Calculated properties

the Boltzmann equation for a metal (on r2SCAN's electron-phonon coupling, with PBEsol's spin-orbit correction) run on Re₂N in P6₃/mmc finished: mean free path of electrons at 300 K in r2SCAN, with any correction for spin-orbit coupling = 5.3 nm, phonon-limited resistivity at 300 K in r2SCAN, with any correction for spin-orbit coupling = 24.39 μΩ cm, resistivity at 300 K of a square wire 8 nm wide in r2SCAN, with any correction for spin-orbit coupling = 34.1 μΩ cm, Drude lifetime of the electrons at 300 K = 7.32 fs, ratio of the highest to the lowest resistivity by direction in r2SCAN, with any correction for spin-orbit coupling = 1.14, phonon-limited resistivity at 300 K along the best direction in r2SCAN, with any correction for spin-orbit coupling = 23.40 μΩ cm
phonons alone in r2SCAN, at 300 K run on Mn5Si3-type Y₅Si₃ finished: mean free path of electrons at 300 K in r2SCAN, with any correction for spin-orbit coupling = 3.6 nm, phonon-limited resistivity at 300 K in r2SCAN, with any correction for spin-orbit coupling = 133.95 μΩ cm
phonons alone in r2SCAN, at 300 K run on Mg2ZrN2 in P-3m1 finished: mean free path of electrons at 300 K in r2SCAN, with any correction for spin-orbit coupling = 14.9 nm, phonon-limited resistivity at 300 K = 16.67 μΩ cm
the Boltzmann equation for a metal (on r2SCAN's electron-phonon coupling, with PBEsol's spin-orbit correction) run on Ni5SnAs2 in Immm finished: mean free path of electrons at 300 K in r2SCAN, with any correction for spin-orbit coupling = 5.2 nm, phonon-limited resistivity at 300 K = 29.73 μΩ cm, resistivity at 300 K of a square wire 8 nm wide in r2SCAN, with any correction for spin-orbit coupling = 29.6 μΩ cm, Drude lifetime of the electrons at 300 K in r2SCAN, with any correction for spin-orbit coupling = 9.9 fs, ratio of the highest to the lowest resistivity by direction in r2SCAN, with any correction for spin-orbit coupling = 1.98, phonon-limited resistivity at 300 K along the best direction in r2SCAN, with any correction for spin-orbit coupling = 20.21 μΩ cm